Simulation summary

[Meep, on r2SCAN] Tb2MgGe3 in Pnma, orthorhombic, gap: HSE06: best focus (BF) difference between two pitches on the photomask = 10.8 nm, photomask dense-line image contrast = 92.3 %